First-principles data

When BaLaTaVO6 (space group #7) (temperature: 300) is calculated with Boltzmann equation in PET-OMat, on a structure that the potential relaxed and DFT didn't, the average lattice thermal conductivity at 300 K from the Boltzmann transport equation with a machine-learned potential is 2.15 W m-1 K-1, the BTE-calculated κ_latt in the direction of easiest heat flow at 300 K (ML interatomic potential) is 2.27 W m-1 K-1, the smallest principal value of the MLIP-based BTE lattice thermal conductivity tensor at 300 K is 1.99 W m-1 K-1, the ratio of maximum to minimum directional lattice thermal conductivity at 300 K from the Boltzmann transport equation with a machine learning interatomic potential is 1.14, the Tr(κL)/3 of the isotope-pure crystal at 300 K from the phonon Boltzmann equation with an ML interatomic potential is 2.15 W m-1 K-1 and the MLIP-BTE average phonon linewidth normalized by frequency at 300 K is 3.62 %.
When Y3Mg2In11Sn2N18 (space group #143) (temperature: 300, grain: 50) is calculated with Boltzmann equation in PET-MAD, on a structure that the potential relaxed and DFT didn't, the average lattice thermal conductivity at 300 K from the Boltzmann transport equation with a machine-learned potential is 16.72 W m-1 K-1, the BTE-calculated κ_latt in the direction of easiest heat flow at 300 K (ML interatomic potential) is 17.03 W m-1 K-1, the smallest principal value of the MLIP-based BTE lattice thermal conductivity tensor at 300 K is 16.09 W m-1 K-1, the ratio of maximum to minimum directional lattice thermal conductivity at 300 K from the Boltzmann transport equation with a machine learning interatomic potential is 1.06, the Tr(κL)/3 of the isotope-pure crystal at 300 K from the phonon Boltzmann equation with an ML interatomic potential is 16.88 W m-1 K-1 and the MLIP-BTE average phonon linewidth normalized by frequency at 300 K is 0.60 %.